Computed values

According to r2SCAN with HSE06 band edges, an In interstitial (In(i)) in CuAu-ordered CuInS2 (space group P-4m2) (remark: further charges may be stable) has a number of unpaired electrons in the +3 charge state of 0.00, a number of unpaired electrons in the +2 charge state of 1 and a number of unpaired electrons in the +1 charge state of 0.00.

According to r2SCAN, triclinic Ca4Ti4GeSi3O20 (space group P1) has a Raman shift of the strongest line of 51 cm-1, an area fraction of the most intense Raman line in per cent of 53, an absolute Raman efficiency of the dominant peak of 1600 ×10⁻⁹ per cm per sr, a Raman scattering efficiency integrated over the whole spectrum of 3100 ×10⁻⁹ per cm per sr and a mean ε∞ of 4.15.

According to MACE-MPA-0+D3(BJ) (machine-learned potential), monoclinic iron gallium iodide (FeGaI6) (space group Cm) (at 0.5 GPa) has a mean atomic volume of 38.4 A^3/atom.

According to r2SCAN+U, a (11-20)-oriented surface of rhombohedral strontium calcium manganese oxide (Sr3CaMnO6) (space group R-3c) (top layer 2 Sr, then 2 O, from the bulk band edges) has a surface ionization energy of 3.84 eV.

At the PBEsol level, Cu2HgSnTe4 (space group I-42m) shows a min. optical phonon freq. at Γ (imag. as negative) of 36.17 cm-1.

According to r2SCAN, tetragonal Rh-Pt-Ga compound Rh3PtGa4 (space group I4/mmm) has a real part of the relative permittivity at 633 nm of 2.2 and an imaginary permittivity ε″ at 633 nm of 13.

According to LDA (VWN), tetragonal W-Fe compound W3Fe5 (space group P4/mmm) (at 3 GPa) has a DOS within ~0.2 eV of EF of 0.880 states/eV per atom, a spin polarization near EF of 2.93 % and a maximum site-projected spin moment of 1.967 Bohr magnetons.

According to r2SCAN+rVV10, triclinic C26H36N4O6 (space group P-1) has a first-neighbor distance r(H–N) of 1.02 Å, a first-neighbor distance r(H–O) of 1.03 Å, a first-neighbor distance r(C–H) of 1.08 Å, a first-neighbor distance r(C–O) of 1.22 Å, a first-neighbor distance r(C–N) of 1.33 Å and a first-neighbor distance r(C–C) of 1.39 Å.

According to r2SCAN, orthorhombic Ta-Mo-Mn compound Ta6MoMn5 (space group Cmmm) has a DOS(EF) (with SOC) of 0.39 per eV per atom.

At the r2SCAN level, tetragonal Ru-Cu-Zn compound RuCuZn (space group P4/nmm) shows a Ru 4d projected DOS at the Fermi level (states/eV per Ru atom) of 0.96, a Cu 3d projected DOS at the Fermi level (states/eV per Cu atom) of 0.087 and a Zn 3d projected DOS at the Fermi level (states/eV per Zn atom) of 0.014.

According to r2SCAN+rVV10, a film of NiAl(110) on ScN(001) has a film–substrate separation of 2.34 Å.

At the r2SCAN level, modified spinel Mg2SiO4 (at T = 600 K) shows a 50% thermal conductivity accumulation frequency at 100 nm grain size of 144 cm-1 and a 90% thermal conductivity accumulation frequency at 100 nm grain size of 343 cm-1.

According to r2SCAN+rVV10, triclinic AgVP2Se6 (space group P1) has a conduction-band mass along the layers of 8.0 m_e, a m*_DOS (electrons) of 5.8 m_e, a NC (300 K) of 3.5e+20 cm⁻³, an energy distance to the next-lowest conduction band with the same spin orientation of 0.64 eV, a separation between Ec↑ and Ec↓ of 1.01 eV and a mh* of 1.2 m_e.

According to r2SCAN, rhombohedral rubidium bismuth indium iodide (RbBiIn2I6) (space group R3) has a min. optical phonon freq. at Γ (imag. as negative) of 22.26 cm-1.

At the r2SCAN+SOC level, electrons in the conduction band of monoclinic Zn3TeS2 (space group Cc) shows a Seebeck coefficient at 900 K and a carrier concentration of 1e+18 cm⁻³ of -411 μV/K, a Seebeck coefficient at 900 K and a carrier concentration of 1e+19 cm⁻³ of -222 μV/K and a Seebeck coefficient at 900 K and a carrier concentration of 1e+20 cm⁻³ of -81 μV/K.

At the PBEsol level, tetragonal Mg-Ag-Bi compound MgAgBi (space group P4/nmm) shows a bulk modulus B0 of 55 GPa.